crystal  space group  case  theory  remark  result
alpha-Al2O3  R-3c  Ga on Al's site next to Mg on Al's site  PBE0  some electrons of Ga_Al–Mg_Al(-3) may be the host's own; some electrons of Ga_Al(-2) may be the host's own  binding energy for Ga_Al[2-] + Mg_Al[1-] ⇌ (Ga_Al–Mg_Al)[3-] (energy released on pairing) -0.73 eV
A-La2O3  -  nearest-neighbor Ge_La–Vac_La pair  hybrid DFT (HSE06)  the host may rearrange around Ge_La–v_La(+1); Ge_La–v_La can rearrange into a lower defect; the host may rearrange around v_La(0)  binding energy for Ge_La[1+] + Vac_La[0] ⇌ (Ge_La–Vac_La)[1+] (energy released on pairing) 0.58 eV
beta-Ga2O3  -  nearest-neighbor Al_Ga–F_O pair  hybrid DFT (HSE06)  -  binding energy for Fermi level at the host's own trapped hole's level (energy released on pairing) 0.00 eV; binding energy for EF = Ev + Eg/2 (energy released on pairing) 0.00 eV; binding energy for n-type limit, EF = Ec (energy released on pairing) 0.00 eV; binding energy for neutral pair from neutral constituents (energy released on pairing) 0.00 eV
4H-SiC  -  nearest-neighbor S_C–S_C pair  hybrid DFT (HSE06)  S_C–S_C(+4) may not be converged  binding energy for p-type limit, EF = Ev (energy released on pairing) -1.84 eV; binding energy for EF = Ev + Eg/2 (energy released on pairing) -1.84 eV
Si  -  nearest-neighbor P_Si–Vac_Si pair  DFT (r2SCAN)  the host may rearrange around v_Si(-2)  binding energy for P_Si[1+] + Vac_Si[2-] ⇌ (P_Si–Vac_Si)[1-] (energy released on pairing) 1.45 eV
m-HfO2  -  nearest-neighbor C_O–Nb_Hf pair  PBE0  -  binding energy for C_O[3+] + Nb_Hf[1+] ⇌ (C_O–Nb_Hf)[4+] (energy released on pairing) -0.24 eV; binding energy for C_O[2+] + Nb_Hf[1+] ⇌ (C_O–Nb_Hf)[3+] (energy released on pairing) 0.53 eV; binding energy for C_O[1+] + Nb_Hf[1+] ⇌ (C_O–Nb_Hf)[2+] (energy released on pairing) 0.77 eV; binding energy for C_O[2-] + Nb_Hf[1+] ⇌ (C_O–Nb_Hf)[1-] (energy released on pairing) 1.72 eV; binding energy for C_O[2-] + Nb_Hf[0] ⇌ (C_O–Nb_Hf)[2-] (energy released on pairing) 0.49 eV; binding energy for C_O[2-] + Nb_Hf[1-] ⇌ (C_O–Nb_Hf)[3-] (energy released on pairing) -0.48 eV
ordered Hf0.5Zr0.5O2  #7  nearest-neighbor F_O–Ta_Hf pair, an ordered alloy  DFT (r2SCAN)  some electrons of Ta_Hf(-3) may be the host's own  binding energy for F_O[1+] + Ta_Hf[3-] ⇌ (F_O–Ta_Hf)[2-] (energy released on pairing) 0.64 eV
α-quartz SiO2  #154  nearest-neighbor C_Si–Na_i pair  DFT (r2SCAN)  C_Si–Na_i can rearrange into a lower defect  binding energy for C_Si[1+] + Na_i[1+] ⇌ (C_Si–Na_i)[2+] (energy released on pairing) -0.41 eV; binding energy for C_Si[0] + Na_i[1+] ⇌ (C_Si–Na_i)[1+] (energy released on pairing) 0.28 eV; binding energy for C_Si[0] + Na_i[0] ⇌ (C_Si–Na_i)[0] (energy released on pairing) 1.99 eV
β-Si3N4  P63/m  P on Si's site next to Si on N's site  hybrid DFT (HSE06)  P_Si–Si_N(-1) can rearrange into a lower defect; P_Si–Si_N can rearrange into a lower defect  binding energy for P_Si[0] + Si_N[1-] ⇌ (P_Si–Si_N)[1-] (energy released on pairing) 5.01 eV
cubic Y2O3  Ia-3  Ge on Y's site next to Zr on Y's site  hybrid DFT (HSE06)  -  binding energy for Ge_Y[1+] + Zr_Y[1+] ⇌ (Ge_Y–Zr_Y)[2+] (energy released on pairing) -0.08 eV; binding energy for Ge_Y[1-] + Zr_Y[1+] ⇌ (Ge_Y–Zr_Y)[0] (energy released on pairing) 0.60 eV; binding energy for Ge_Y[1-] + Zr_Y[0] ⇌ (Ge_Y–Zr_Y)[1-] (energy released on pairing) 0.90 eV
rutile GeO2  -  nearest-neighbor F_O–Sb_Ge pair  PBE0  -  binding energy for F_O[1+] + Sb_Ge[1+] ⇌ (F_O–Sb_Ge)[2+] (energy released on pairing) -0.77 eV
tetragonal HfSiO4  #141  nearest-neighbor N_O–N_O pair  PBE0  the host may rearrange around N_O–N_O(+3)  binding energy for N_O[1+] + N_O[2+] ⇌ (N_O–N_O)[3+] (energy released on pairing) 3.67 eV
AlN  -  nearest-neighbor Zn_Al–Vac_Al pair  PBE0  Zn_Al–v_Al(-4) may not be converged; Zn_Al–v_Al can rearrange into a lower defect; v_Al can rearrange into a lower defect  binding energy for Zn_Al[1-] + Vac_Al[3-] ⇌ (Zn_Al–Vac_Al)[4-] (energy released on pairing) -1.44 eV
monoclinic ZrO2  #14  nearest-neighbor N_O–Nb_Zr pair  DFT (r2SCAN)  -  binding energy for N_O[2+] + Nb_Zr[1+] ⇌ (N_O–Nb_Zr)[3+] (energy released on pairing) -0.27 eV; binding energy for N_O[1-] + Nb_Zr[1+] ⇌ (N_O–Nb_Zr)[0] (energy released on pairing) 0.59 eV; binding energy for N_O[1-] + Nb_Zr[0] ⇌ (N_O–Nb_Zr)[1-] (energy released on pairing) 0.16 eV; binding energy for N_O[1-] + Nb_Zr[1-] ⇌ (N_O–Nb_Zr)[2-] (energy released on pairing) -0.17 eV
orthorhombic Si2N2O  #36  nearest-neighbor Vac_Si–H_i pair  PBE0  v_Si–H_i(-3) may not be converged; the host may rearrange around v_Si(-2); v_Si can rearrange into a lower defect  binding energy for Vac_Si[2-] + H_i[1-] ⇌ (Vac_Si–H_i)[3-] (energy released on pairing) 4.67 eV
GaAs  -  nearest-neighbor O_As–Vac_As pair  hybrid DFT (HSE06)  O_As–v_As(-2) can rearrange into a lower defect; the host may rearrange around O_As–v_As(-2); O_As–v_As can rearrange into a lower defect; the host may rearrange around O_As(-1); v_As can rearrange into a lower defect  binding energy for n-type limit, EF = Ec (energy released on pairing) 0.70 eV